Compound & Space group & System & Theory & Result \\
\hline
tetragonal SnCoLa$_5$ & P4/mmm & Ni substitutional on Co, 1 out of 4 & r2SCAN & lattice constant a 5.007 Å; unit cell dimension c 8.280 Å; mean dopant-site bond length (CN = 8) 3.015 Å; relative change in mean atomic volume 0.349 % \\
monoclinic In$_3$Ag$_2$La$_2$ & C2/m & - & r2SCAN & imaginary dielectric function ε$_2$ (interband only) at 3 eV 10; imaginary dielectric function ε$_2$ (interband only) at 5 eV 5.9 \\
cubic La$_4$AsS$_3$ & Pm$\bar{3}$m & - & r2SCAN+rVV10 & second-order elastic constant C$_{11}$ 201 GPa; second-order elastic constant C$_{12}$ 23.9 GPa; second-order elastic constant C$_{44}$ 28.3 GPa \\
Ag2AlF5 & Immm & electrons & HSE06 with spin–orbit coupling & 300 K Seebeck coefficient when doped to 1e+18 carriers per cubic centimeter -424 μV K⁻¹; 300 K Seebeck coefficient when doped to 1e+19 carriers per cubic centimeter -232 μV K⁻¹; 300 K Seebeck coefficient when doped to 1e+20 carriers per cubic centimeter -79 μV K⁻¹ \\
As2S2Se & Immm & - & r2SCAN & mass density 4.458 g/cm^3; ⟨d$_{NN}$⟩ 2.570 Å; lattice constant a 3.695 Å; unit cell dimension b 5.117 Å; unit cell dimension c 11.54 Å; mean bond length between the As site and its 6 nearest neighbours 2.593 Å \\
rhombohedral SnP$_2$Se$_6$ & R3 & - & r2SCAN+rVV10 and r2SCAN & Froehlich coupling parameter of the electron polaron 0.489; electron-polaron binding energy E$_b$ 10 meV; electron polaron mass 0.27 m_e; Fröhlich polaron coupling constant for holes 0.982; polaronic binding energy of a hole 20 meV; polaron-renormalized hole effective mass 1.1 m_e \\
rhombohedral Sn$_2$K$_2$O$_3$(01$\bar{1}$2) & - & terminated by a half-occupied layer of K$_2$O over Sn$_2$O$_2$, from the bulk band edges & r2SCAN & CBM depth below vacuum 1.15 eV \\
CaCuIn & P-62m & - & r2SCAN & mean net atomic charge of Ca from Bader analysis 1.34 e; mean net atomic charge of Cu from Bader analysis -0.88 e; mean net atomic charge of In from Bader analysis -0.46 e \\
cubic Hf$_5$ThN$_8$ & P4$_3$32 & - & r2SCAN & total magnetic moment per atom 0.00 μB per atom \\
NiSi$_2$(110) [Fm$\bar{3}$m] with a LaRh(010) [Cmcm] overlayer & - & - & r2SCAN+rVV10 & work per unit area to separate the interface into two free surfaces 2.28 J/m^2; closest atomic contact across the interface 2.46 Å; Φ(LaRh) − Φ(NiSi$_2$) -2.04 eV \\
orthorhombic MgSeO$_4$ & Cmcm & T = 600 K & r2SCAN & intragranular κ$_{lat}$ along the a axis (grain size 100 nm) 4.5 W/m-K; b-axis lattice thermal conductivity of a single 100 nm grain 3.1 W/m-K; lattice thermal conductivity κ$_L$ of an individual 100 nm crystallite along the c axis 3.2 W/m-K \\
tetragonal Mo$_3$Y$_2$O$_{12}$ & P$\bar{4}$2$_1$m & Mg substitutional on Y & r2SCAN with HSE06 band edges & zero-phonon line (ZPL) for electron capture at q = 0 3.63 eV; lattice reorganization energy λ (e⁻ capture, initial q = 0) 1.11 eV; mean phonon energy ħω for electron capture at q = 0 82 meV; lower-bound estimate of the Huang–Rhys parameter S for electron trapping in charge state 0 13.5; classical nonradiative multiphonon (NMP) barrier for electron capture in charge state 0 1.43 eV; peak emission energy E$_{em}$ for electron capture at charge 0 (if radiative) 2.52 eV \\